Calculated properties

## Bi2O2(SO4) (space group C2/c), electrons
HSE06 + SOC results
maximum S²σ/τ at 300 K: 5.3 ×10¹⁰ W/(m K² s)
maximum S²σ/τ at 600 K: 16 ×10¹⁰ W/(m K² s)
maximum S²σ/τ at 900 K: 25 ×10¹⁰ W/(m K² s)

## monoclinic KO<sub>2</sub>Sb (space group C2/c), conduction electrons
HSE06 + SOC results
maximum S²σ/τ at 300 K: 3.4 ×10¹⁰ W/(m K² s)
maximum S²σ/τ at 600 K: 9.4 ×10¹⁰ W/(m K² s)
maximum S²σ/τ at 900 K: 17 ×10¹⁰ W/(m K² s)

## triclinic Al<sub>2</sub>S<sub>3</sub>SeZn (space group P1), conduction electrons
HSE06 + SOC results
maximum S²σ/τ at 300 K: 8.1 ×10¹⁰ W/(m K² s)
maximum S²σ/τ at 600 K: 27 ×10¹⁰ W/(m K² s)
maximum S²σ/τ at 900 K: 53 ×10¹⁰ W/(m K² s)

## monoclinic Ge<sub>2</sub>O<sub>7</sub>SrZr (space group C2), holes
r2SCAN + SOC results
maximum S²σ/τ at 300 K: 10 ×10¹⁰ W/(m K² s)
maximum S²σ/τ at 600 K: 16 ×10¹⁰ W/(m K² s)
maximum S²σ/τ at 900 K: 16 ×10¹⁰ W/(m K² s)

## orthorhombic AuCs<sub>3</sub>Ge<sub>4</sub> (space group Pmmn), conduction electrons
HSE06 + SOC results
maximum S²σ/τ at 300 K: 7.3 ×10¹⁰ W/(m K² s)
maximum S²σ/τ at 600 K: 17 ×10¹⁰ W/(m K² s)
maximum S²σ/τ at 900 K: 27 ×10¹⁰ W/(m K² s)

## tetragonal BLiO<sub>4</sub>Si (space group I-4), holes
r2SCAN + SOC results
maximum S²σ/τ at 300 K: 29 ×10¹⁰ W/(m K² s)
maximum S²σ/τ at 600 K: 42 ×10¹⁰ W/(m K² s)
maximum S²σ/τ at 900 K: 40 ×10¹⁰ W/(m K² s)

## monoclinic B<sub>3</sub>Be<sub>2</sub>KO<sub>7</sub> (space group C2/c), holes
r2SCAN + SOC results
maximum S²σ/τ at 300 K: 12 ×10¹⁰ W/(m K² s)
maximum S²σ/τ at 600 K: 18 ×10¹⁰ W/(m K² s)
maximum S²σ/τ at 900 K: 19 ×10¹⁰ W/(m K² s)

## stannite Cu<sub>2</sub>S<sub>4</sub>SiZn (space group I-42m), conduction electrons
HSE06 + SOC results
peak thermoelectric power factor per relaxation time at 300 K for a thermopower magnitude of 100 μV/K or more: 2.0 ×10¹⁰ W/(m K² s)
peak thermoelectric power factor per relaxation time at 600 K for a thermopower magnitude of 100 μV/K or more: 6.8 ×10¹⁰ W/(m K² s)